Computed values

When Co3FeV12 (space group Pmmm) is calculated with DFT (r2SCAN), the net spin moment is 0.0 μB per atom.
When Mo2S3 (space group P21/m) is calculated with DFT (r2SCAN) (remark: the magnetic order is undecided), the net spin moment is 0.0 μB per atom.
When Pt3Ni2Sr (space group P6/mmm) is calculated with DFT (r2SCAN), the net spin moment is 0.0 μB per atom.
When Pt3CoLa2Ge4 (space group P-4m2) is calculated with DFT (r2SCAN), the net spin moment is 0.0 μB per atom.
When Bi2MgCa2 (space group Cmc2_1) is calculated with r2SCAN+rVV10, the net spin moment is 0.0 μB per atom.
We ran DFT (r2SCAN) on AlCoFe6 (space group P4/mmm) and found that its net spin moment is 2.2 μB per atom.
When SrCuGa3 (space group I4mm) is calculated with DFT-LDA, the net spin moment is 0.0 μB per atom.
We ran DFT (r2SCAN) on Sm2O2(CO3) (space group C2/c) (remark: 4f moments left out) and found that its net spin moment is 0.0 μB per atom.
We ran DFT (PBEsol) on Ti4CoHg3 (space group P4/mmm) (remark: doubtful: it relaxed to a cell whose proportions differ from the given one's by over 8%) and found that its net spin moment is 0.2 μB per atom.
When OsFeY (space group P4_122) is calculated with DFT (r2SCAN), the net spin moment is 0.8 μB per atom.
We ran DFT (r2SCAN) on xifengite (Fe5Si3) and found that its net spin moment is 0.0 μB per atom. As measured, Fe5Si3 (P63/mcm) has a saturation moment per atom of 0.606 μB (D8_8 (Mn5Si3 type), 0 K).
We ran DFT (r2SCAN) on Ba5In2Sn (space group I4/mcm) and found that its net spin moment is 0.2 μB per atom.
When SnCuSbS4 (space group P4_122) is calculated with r2SCAN+rVV10, the net spin moment is 0.0 μB per atom.
When AlInCu2Se2S2 (space group P1) is calculated with r2SCANh, the net spin moment is 0.0 μB per atom.
We ran DFT (r2SCAN) on Ti2BC (space group P-3m1) and found that its net spin moment is 0.0 μB per atom.
When Na2SrNpO4 (space group P2/m) is calculated with DFT (r2SCAN), the net spin moment is 0.4 μB per atom.
When La8Ir2In (space group C2/m) is calculated with DFT (r2SCAN), the net spin moment is 0.0 μB per atom.
When CoZnGeO4 (space group P4_122) is calculated with r2SCAN+U, the net spin moment is 0.0 μB per atom.
When Al3O4 (space group C2/c) is calculated with r2SCAN+rVV10, the net spin moment is 0.0 μB per atom.
When Ce2LiRbS4 (space group Cmcm) is calculated with r2SCAN+rVV10, the net spin moment is 0.0 μB per atom.
When Fe4NiGa2 (space group R-3m) (+0.75% biaxial strain in the (0001) plane) is calculated with optB88-vdW, the net spin moment is 1.2 μB per atom.
We ran DFT (r2SCAN) on Ta6VW5 (space group Immm) and found that its net spin moment is 0.0 μB per atom.
We ran r2SCAN+rVV10 on In2LiNaSe2S2 (space group P-3m1) and found that its net spin moment is 0.0 μB per atom.
When Bi14Au14Ba13 (space group R-3m) is calculated with DFT (r2SCAN), the net spin moment is 0.0 μB per atom.